crystal; symmetry; theory; remark; result
C₁₃H₉NSe; P2₁2₁2₁, No. 19; HISS; -; calculated band gap 3.48 eV
MgIn₂O₄ (magnesium indium oxide); Cmcm, No. 63; DFT (LDA); doubtful: it includes the strain energy of another functional's geometry; formation energy -2.00 eV per atom